[r²SCAN+rVV10] HoHI2(0001) surface (space group P6_3/mmc) (remark: 4f levels left out): surface semilocal electron affinity = 2.78 eV, surface semilocal ionisation energy = 5.98 eV